First-principles data

At the SCAN level, Zr2PdSb3 (P-4m2) shows a unit cell volume of 132.8 Å³ and a number of formula units Z of 1.
According to optB88-vdW, TaMoW2 (Fm-3m) has a unit cell volume (Z = 4) of 263.6 Å³.
At the PET-OMat-S (machine-learned potential) level, K2ZrF6 (P-62m) shows a cell volume V of 130.6 Å³ and a number of atoms in the cell of 9.
According to PBEsol, BaNiSTe (Pmm2) has a conventional cell volume of 197.3 Å³, a number of formula units Z of 2 and a volume per atom of 24.67 Å³.
According to r2SCAN, LiBa2CuP2 (P-6m2) has a unit cell volume (6 atoms) of 145.9 Å³ and a volume per atom of 24.32 Å³.
According to r²SCAN+rVV10, C19H15BBrNO2 (P-1) has a cell volume (Z = 2) of 792.5 Å³.
At the r²SCAN+U level, Li5CrBr8 (Cmmm) shows a volume of the conventional unit cell of 646.8 Å³ and a number of formula units Z of 2.
At the MACE-MPA-0 (machine-learned potential) level, Sr2NbTiO6 (P4/mmm) shows a unit cell volume (Z = 1) of 129.9 Å³ and a volume per atom of 12.99 Å³.
At the HSE06 level, Na2BaIrO4 (I-4m2) shows a unit cell volume (16 atoms) of 250.0 Å³.
According to r2SCAN, HfAgZn4 (P4/mmm) has a unit-cell volume (6 atoms) of 93.96 Å³ and a volume per atom of 15.66 Å³.
At the r2SCAN level, BaIrZn3 (Imma) shows a cell volume (Z = 4) of 449.8 Å³.
According to SevenNet-0 (machine-learned potential), RuFe2Ni (P4/mmm) has a conventional cell volume of 49.98 Å³, a number of formula units Z of 1 and a volume per atom of 12.49 Å³.